According to r2SCAN+rVV10, EuCuBi (P6_3/mmc, #194) has a unit cell volume (6 atoms) of 153.4 Å³.

According to HSE, Cs2MgCrH6 (P-3m1, #164) has a unit cell volume (Z = 1) of 176.8 Å³.

At the MACE-MPA-0 (machine-learned potential) level, TaPtCu (P-6m2, #187) shows a unit cell volume of 45.35 Å³ and a number of atoms in the cell of 3.

At the HSE level, Sr3Al2O6 (R-3) shows a unit cell volume (hexagonal axes, Z = 9) of 1521 Å³.

According to r²SCAN, CrRuFeGa (F-43m) has a unit cell volume of 202.9 Å³ and a number of atoms in the cell of 16.

At the GGA-PBEsol level, NaZnSO4F (C2/c) shows a unit cell volume (Z = 4) of 372.9 Å³ and a volume per atom of 11.65 Å³.

At the r²SCAN level, SrMgH4 (Cmc2_1, #36) shows a unit cell volume (24 atoms) of 297.4 Å³ and a volume per atom of 12.39 Å³.

At the r2SCAN+D4 level, Ir2TeBr5 (P-1) shows a unit cell volume (Z = 2) of 419.7 Å³.

According to r²SCAN, copper aluminium ditelluride (CuAlTe2) (I-42d, #122) has a unit cell volume (16 atoms) of 438.2 Å³ and a volume per atom of 27.39 Å³.

According to r2SCAN+rVV10, As2TeSe2 (P2_1/c, #14) has a unit cell volume (20 atoms) of 552.8 Å³.

According to GGA-PBE, AgCuSn (I4/mmm, #139) has a unit cell volume (Z = 4) of 227.9 Å³.

According to HSE, Ga3AlN4 (R3m) has a unit cell volume (hexagonal axes) of 267.1 Å³ and a number of formula units Z of 3.

At the r²SCAN level, B2NSb (I-42d) shows a unit cell volume of 176.7 Å³ and a number of formula units Z of 4.

According to MACE-MPA-0 (machine-learned potential), ZrScAl6 (Fm-3m, #225) has a unit cell volume (32 atoms) of 552.1 Å³.

According to GGA-PBEsol, MgAlB4 (Immm, #71) has a unit cell volume (12 atoms) of 106.1 Å³.

At the r²SCAN level, Pt4B3 (R3m, #160) shows a unit cell volume (hexagonal axes, 21 atoms) of 259.1 Å³.